Simulation summary

Mg2BeO3 (C2/c)
functional: hybrid DFT (HSE06)
total magnetic moment per formula unit: 0.00 μB

MnFe5Pt2 (Pmmm)
functional: vdW-DF2
remark: doubtful: it relaxed to a cell whose proportions differ from the given one's by over 8%; another spin order may be lower
total magnetic moment per formula unit: 17.87 μB

BaSe2 (C2/c)
functional: DFT-PBE
total magnetic moment per formula unit: 0.00 μB

orthorhombic WO3 (Pbcn)
functional: HSEsol
total magnetic moment per formula unit: 0.00 μB

Hf4OsCu3 (I41/amd)
functional: DFT-PBE
total magnetic moment per formula unit: 0.00 μB

TiBiFe2O6 (R3)
functional: LAK
total magnetic moment per formula unit: 0.04 μB

La3Pd5 (Cmcm)
functional: DFT (r2SCAN)
total magnetic moment per formula unit: 0.00 μB

FeTh3Br3 (P21/m)
functional: r2SCAN+rVV10
total magnetic moment per formula unit: 0.00 μB

Cr5Al (P4/mmm)
functional: r2SCAN+SOC
remark: doubtful; another spin order may be lower
total magnetic moment per formula unit: 2.93 μB

PtZnSi (F-43m)
functional: DFT (r2SCAN)
total magnetic moment per formula unit: 0.00 μB

EuCd2P2 (P-3m1)
functional: DFT (r2SCAN)
total magnetic moment per formula unit: 7.0 μB

Ce2Rh3Ga (R-3m)
functional: DFT (r2SCAN)
total magnetic moment per formula unit: 1.42 μB

Sr2CaCd (P4/mmm)
functional: DFT (r2SCAN)
total magnetic moment per formula unit: 0.00 μB

Ti5Rh (P4/mmm)
functional: DFT (r2SCAN)
total magnetic moment per formula unit: 0.00 μB

FeBi2F8 (C2/m)
functional: HLE16
remark: other calculations of this phase find no net moment
total magnetic moment per formula unit: 4.00 μB

SrMn3O4 (P2/m)
functional: hybrid DFT (HSE06)
total magnetic moment per formula unit: 5.00 μB

Hf2VS3Se3 (R3)
functional: r2SCAN+rVV10
remark: another spin order may be lower
total magnetic moment per formula unit: 1.08 μB

AgAuIn2S4 (I-42m)
functional: r2SCAN+rVV10
total magnetic moment per formula unit: 0.00 μB

BiGa2Al(BO3)4 (C2)
functional: DFT (r2SCAN)
total magnetic moment per formula unit: 0.00 μB

Y2Ni3Si5 (Ibam)
functional: DFT (r2SCAN)
total magnetic moment per formula unit: 0.00 μB

InGe3N3 (P-3)
functional: DFT (r2SCAN)
total magnetic moment per formula unit: 0.00 μB

chalcopyrite ZnGeN2
functional: hybrid DFT (HSE06)
total magnetic moment per formula unit: 0.00 μB

IrNiO4 (I41md)
functional: DFT (LDA)
total magnetic moment per formula unit: 0.00 μB

NpCo2 (R-3m)
functional: SCAN+rVV10
remark: doubtful
total magnetic moment per formula unit: 0.06 μB

Ni5Zn2B2As (P4/mbm)
functional: DFT (r2SCAN)
total magnetic moment per formula unit: 0.00 μB

BaCaMnO4 (Fmm2)
functional: DFT (LDA)
total magnetic moment per formula unit: 0.00 μB

MnFeCoNi (I-4m2)
functional: PBEsol+SOC
remark: another spin order may be lower
total magnetic moment per formula unit: 4.01 μB

rhombohedral Al4C3 (R-3m)
functional: HSEsol
total magnetic moment per formula unit: 0.00 μB

LiLa2SbN4 (P21/m)
functional: r2SCAN+rVV10
total magnetic moment per formula unit: 0.00 μB

K3NaNp2S6 (C2/m)
functional: r2SCAN+rVV10
total magnetic moment per formula unit: 0.00 μB

W2MnSe4Te2 (P3m1)
functional: rVV10
remark: not the ground state
total magnetic moment per formula unit: 1.91 μB

SrIn2Cl4 (I-42d)
functional: r2SCAN+rVV10
total magnetic moment per formula unit: 0.00 μB